When ZrNi (Pmma, No. 51) is calculated with r2SCAN, the colour CIELAB (L*) is 76, the colour CIELAB (a*) is 0.00, the colour CIELAB (b*) is 6 and the colour CIELAB (C*) is 6.

We ran a model fitted to full electron-phonon transport (PBEsol, on bands fitted to HSE06's, with spin-orbit coupling) on NaAsS2 (P21/c, No. 14) and found that its best power factor with holes, as a mean over directions, by a model fitted to full matrix elements is 3.7 μW/(cm K²).

When V6O7F5 (P1, No. 1) is calculated with HSE06, the sizes of the largest moments within atomic spheres (V) is 1.58 μB.

We ran r2SCAN+rVV10 on Hg4CdAs2I4 (P21, No. 4) and found that its mean electron mass is 0.14 electron masses.

We ran r2SCAN on LaAuZn2Ge (Imm2, No. 44) and found that its states at Fermi level with spin-orbit coupling is 0.33 per eV per atom.

We ran r2SCAN on AgIn2GaSn (P4/nmm) and found that its reflectance (450 nm) is 86 %, its reflectance (550 nm) is 84 %, its reflectance (633 nm) is 87 % and its reflectance (650 nm) is 87 %.

We ran r2SCAN+rVV10 on the rhombohedral NiS (02-21)/rhombohedral ZnPtF6 (01-12) interface (remark: this method failed a lab check: work of separation) and found that its work of separation is 0.612 J/m².

We ran r2SCAN+rVV10 with HSE06 band edges on Cl_{S} in ottemannite Sn2S3 (Wyckoff 4c, x = 0.28, y = 0.25, z = 0.71, in the chemical potential limit that most favors the defect) (remark: further charges may be stable) and found that its formation energy with Fermi level in mid gap is 0.45 eV.